| Compound | Space group | Functional | Result |
|---|---|---|---|
| TiGeSi | C2/c, no. 15 | r²SCAN | ρph(300 K) along the best-conducting direction (r2SCAN, SOC-corrected where applicable) 12.13 μΩ cm |
| Y6CN2 | C2/m | r²SCAN | ρph(300 K) along the best-conducting direction (r2SCAN, SOC-corrected where applicable) 33.02 μΩ cm |
| Ti5Ge3 | P63/mcm, no. 193 | r²SCAN | ρph(300 K) along the best-conducting direction (r2SCAN, SOC-corrected where applicable) 36.64 μΩ cm; weight resistivity due to phonon scattering (T = 300 K) 332.6 μΩ cm g/cm³ |
| Pd5InAs | P4/mmm, no. 123 | r²SCAN | ρph(300 K) along the best-conducting direction (r2SCAN, SOC-corrected where applicable) 9.75 μΩ cm |
| VMo7 | P4/mmm, no. 123 | r²SCAN | ρph(300 K) along the best-conducting direction (r2SCAN, SOC-corrected where applicable) 6.32 μΩ cm |
| LiYCu2P2 | P-3m1, no. 164 | r²SCAN | ρph(300 K) along the best-conducting direction (r2SCAN, SOC-corrected where applicable) 39.70 μΩ cm |